| crystal | space group | functional | remark | result |
|---|---|---|---|---|
| Co7Pt | Immm | r2SCAN meta-GGA | - | conventional cell volume (Z = 2) 185.3 Å³ |
| Ba(O2)5 | P4/mcc | r2SCAN+rVV10 | - | conventional cell volume (Z = 2) 332.2 Å³ |
| PbSrPBr | R3m | rev-vdW-DF2 | - | conventional cell volume (hexagonal axes) 370.4 Å³; number of formula units Z 3 |
| In2Ga4AsP5 | Cm | SevenNet-l3i5 (machine-learned potential) | - | conventional cell volume 554.0 Å³; number of atoms in the cell 24 |
| MgScRh | P-62m | vdW-DF3-opt1 | - | conventional cell volume 161.1 Å³; number of formula units Z 3 |
| PbCd4Te2Se3 | Cm | r2SCAN meta-GGA | - | conventional cell volume 654.7 Å³; number of formula units Z 2; volume per atom 32.73 Å³ |
| LiBi2NbO6 | P21/c | SevenNet-0 (machine-learned potential) | - | conventional cell volume (Z = 2) 264.6 Å³ |
| Cd4HgTe5 | R3m | PET-MAD-S 1.6+D3(BJ) (machine-learned potential) | - | conventional cell volume (hexagonal axes) 1037 Å³; number of formula units Z 3 |
| Sr2CaMgCd2Sb2As2 | Cm | DFT (PBEsol) | - | conventional cell volume 540.0 Å³; number of atoms in the cell 20; volume per atom 27.00 Å³ |
| K3BN2 | P21/c | r2SCAN meta-GGA | - | conventional cell volume 466.1 Å³; number of formula units Z 4 |
| Fe3Ni | P63/mmc | r2SCAN meta-GGA | not the ground state | conventional cell volume (8 atoms) 94.40 Å³; volume per atom 11.80 Å³ |
| Co2MnGe | Fm-3m | HSE06+D3 | - | conventional cell volume 179.8 Å³; number of formula units Z 4; volume per atom 11.24 Å³ |
| CsRb2TlCl4 | P2/m | PET-OMat-S (machine-learned potential) | - | conventional cell volume 307.8 Å³; number of formula units Z 1; volume per atom 38.47 Å³ |
| ZrSi5N8 | R-3m | DFT (PBEsol) | - | conventional cell volume (hexagonal axes) 387.4 Å³; number of atoms in the cell 42 |
| Nb2S5 | Cmmm | PET-MAD-S 1.6 (machine-learned potential) | - | conventional cell volume (14 atoms) 348.3 Å³; volume per atom 24.88 Å³ |
| kotulskite (PdTe) | - | r2SCAN+rVV10 | - | conventional cell volume (Z = 2) 85.72 Å³ |
| Ba4PbTe5 | I4/mmm | PET-MAD-S 1.6 (machine-learned potential) | - | conventional cell volume 838.4 Å³; number of atoms in the cell 20 |
| Al7AsSb6 | I-4m2 | HSE06 hybrid DFT | - | conventional cell volume (Z = 2) 794.4 Å³ |
| Ca4Ni4CrO3(PO4)(P2O7)3 | P1 | r2SCAN+U | - | conventional cell volume (Z = 1) 505.1 Å³; volume per atom 11.48 Å³ |
| CrRu5 | P1 | r2SCAN meta-GGA | - | conventional cell volume 79.39 Å³; number of formula units Z 1 |
| Ta2RuCN2 | Pm | r2SCAN+SOC | - | conventional cell volume 68.75 Å³; number of atoms in the cell 6; volume per atom 11.46 Å³ |
| AlTaW2Mo4 | R-3m | DFT (PBEsol) | - | conventional cell volume (hexagonal axes, Z = 3) 373.9 Å³ |
| AlN | P63/mmc | PBE+D2 | - | conventional cell volume (4 atoms) 58.01 Å³; volume per atom 14.50 Å³ |
| MgAu2SiTe4 | I-42m | r2SCAN meta-GGA | - | conventional cell volume 488.7 Å³; number of formula units Z 2 |